DFT results

According to PET-OMat-S (machine-learned potential), NbVCN [P-6m2] has a lowest q = 0 optical phonon frequency ν_opt (minus sign if imaginary) of 119.9 1/cm. At the r²SCAN+U level, the (001) surface of MnFe2O4 [Cmcm] shows a surface energy per unit area of 1.08 J m⁻². At the r²SCAN with HSE06 band edges level, a substitutional O impurity at the S site in B3 MgS (in the growth limit that most favours this defect) shows a defect formation energy at mid-gap of 1.21 eV. At the r²SCAN shifted to the HSE06 gap level, La4Ga6O15 [Ima2] shows a refractive index along the a axis at 589 nm of 1.91, a refractive index n along [010] at λ = 589 nm of 1.93 and a refractive index nc at 589 nm of 1.95. At the r²SCAN+rVV10 shifted to the HSE06 gap level, Bi3Ba10Sb3 [P-62m] shows a coefficient of direct absorption for 589 nm light of 37 per μm. At the r2SCAN level, Bi3Fe2 [R-3c] shows a shear modulus G of 31.1 GPa, a modulus of elasticity of 78.7 GPa, a Poisson ratio (ν) of 0.27, a crystallographic density Dx of 10.3 g/cm^3, a bulk modulus of 56.2 GPa and an A^U of 0.43. According to r2SCAN, InIr3B2 [Pmma] has an average Bader volume of Ir of 16.4 Å³, an average Bader volume of In of 14.7 Å³ and an average Bader volume of B of 6.4 Å³. According to r2SCAN, ordered In0.75Al0.25Sb [I-42m] has a fixed-lattice dE_VBM/dT at 300 K of 0.14 meV/K, a ZPR_v at fixed lattice constants of 14 meV and an electron–phonon renormalisation of the valence band maximum at 300 K with fixed lattice parameters of 47 meV. At the r2SCAN level, Zn3Ga2Se6 [R3] (remark: without LO-TO splitting) shows a highest Γ-point phonon frequency of 249 1/cm. At the r2SCAN level, ZnPd2Sc [I4/mmm] shows a principal component of the electric field gradient at the scandium site of -1.04 ×10²¹ V/m², a quadrupole asymmetry parameter for scandium of 0.00, a size of the Sc NMR quadrupolar coupling CQ of 5.52 MHz, a highest zero-field quadrupole resonance frequency of the Sc nuclei of 1.18 MHz, a principal component of the electric field gradient at the palladium site of 3.19 ×10²¹ V/m² and a quadrupole asymmetry parameter for palladium of 0.00. According to r²SCAN+rVV10, a-Ta15.2Lu8.7Hf8.4O67.7 (remark: a learned potential made the glass) has an average BEC of Hf of 5.06 e, an average BEC of Lu of 3.92 e, an average BEC of O of -2.42 e and an average BEC of Ta of 5.73 e. According to r2SCAN, ZnAg3Ba3 [C2/m] has an intraband plasma energy at the r2SCAN level of 2.36 eV, a r2SCAN resistivity of a square wire of width 8 nm at 300 K of 88.3 μΩ·cm, a phonon-limited resistivity at 77 K from the Ziman formula (r2SCAN) of 16.36 μΩ·cm, a τ_Drude(300 K) of 12.2 fs, a phonon-limited (1/ρ)(dρ/dT) at T = 300 K from r2SCAN of 0.340 % per K and a maximum-to-minimum directional resistivity ratio from the r²SCAN functional of 1.88.